Simulation summary

Na₃Bi₂SbTe₆ (C2/m) was studied in r²SCAN+rVV10, where its average Bader volume of Na equals 10.3 Å^3, its average Bader volume of Bi equals 26.2 Å^3, its average Bader volume of Sb equals 25.0 Å^3 and its average Bader volume of Te equals 45.7 Å^3.

SrLaNi₂As₂ (P-3m1) was studied in r2SCAN, where its average Bader volume of Sr equals 18.8 Å^3, its average Bader volume of La equals 21.3 Å^3, its average Bader volume of Ni equals 17.2 Å^3 and its average Bader volume of As equals 25.9 Å^3.

Sr2PtZn2 (C2/m) was studied in r2SCAN, where its average Bader volume of Sr equals 21.7 Å^3, its average Bader volume of Pt equals 31.9 Å^3 and its average Bader volume of Zn equals 27.0 Å^3.

Within r2SCAN, Tm₃Mn₃Ga₂Si (P-62m) is found to have an average Bader volume of Tm of 16.3 Å^3, an average Bader volume of Mn of 16.8 Å^3, an average Bader volume of Ga of 25.1 Å^3 and an average Bader volume of Si of 23.0 Å^3.

Within r²SCAN+rVV10, Sr8Sb5I (I-4) is found to have an average Bader volume of Sr of 21.7 Å^3, an average Bader volume of Sb of 55.0 Å^3 and an average Bader volume of I of 49.7 Å^3.

Within r2SCAN, Y₃Rh₂B₂N₃ (I4/mmm) is found to have an average Bader volume of Y of 13.5 Å^3, an average Bader volume of Rh of 15.7 Å^3, an average Bader volume of B of 5.5 Å^3 and an average Bader volume of N of 16.1 Å^3.

Within r²SCAN+U, RbLiCu₂(SO₄)₂(OH)·H₂O (Cm) is found to have an average Bader volume of Rb of 24.9 Å^3, an average Bader volume of Li of 3.2 Å^3, an average Bader volume of Cu of 11.8 Å^3, an average Bader volume of H of 2.2 Å^3, an average Bader volume of S of 3.6 Å^3 and an average Bader volume of O of 15.8 Å^3.

SrCrAsO₆ (P312) was studied in r²SCAN+U, where its average Bader volume of Sr equals 17.5 Å^3, its average Bader volume of Cr equals 6.3 Å^3, its average Bader volume of As equals 5.9 Å^3 and its average Bader volume of O equals 13.9 Å^3.

Within r2SCAN, Y6Mg5Ga (Cmmm) is found to have an average Bader volume of Y of 22.4 Å^3, an average Bader volume of Mg of 29.4 Å^3 and an average Bader volume of Ga of 38.8 Å^3.

Y₇Ni₃ (P6₃mc) was studied in r2SCAN, where its average Bader volume of Y equals 22.6 Å^3 and its average Bader volume of Ni equals 31.9 Å^3.

Within r2SCAN, Er₂CoGa₈ (P4/mmm) is found to have an average Bader volume of Er of 15.2 Å^3, an average Bader volume of Co of 13.9 Å^3 and an average Bader volume of Ga of 18.3 Å^3.

Within r²SCAN+rVV10, Hg₃CdS₄ (Pmn2₁) is found to have an average Bader volume of Hg of 25.1 Å^3, an average Bader volume of Cd of 20.6 Å^3 and an average Bader volume of S of 26.9 Å^3.

SrLaBi₂S₆ (P2₁/c) was studied in r²SCAN+rVV10, where its average Bader volume of Sr equals 19.4 Å^3, its average Bader volume of La equals 20.2 Å^3, its average Bader volume of Bi equals 22.4 Å^3 and its average Bader volume of S equals 27.3 Å^3.

Ag5Al2 (Immm) was studied in r2SCAN, where its average Bader volume of Ag equals 18.3 Å^3 and its average Bader volume of Al equals 12.7 Å^3.

RbSH·H₂O (Cmc2₁) was studied in r²SCAN+rVV10, where its average Bader volume of Rb equals 28.6 Å^3, its average Bader volume of O equals 21.5 Å^3, its average Bader volume of H equals 3.4 Å^3 and its average Bader volume of S equals 34.3 Å^3.

Within r2SCAN, Cu₃Mn₃Te₈ (R-3m) is found to have an average Bader volume of Cu of 15.7 Å^3, an average Bader volume of Mn of 12.6 Å^3 and an average Bader volume of Te of 33.5 Å^3.